YNi4Au3O12 (yttrium nickel gold oxide) in Im-3 was studied in r2SCAN+U, where its ΔH_f equals -1.12 eV atom⁻¹.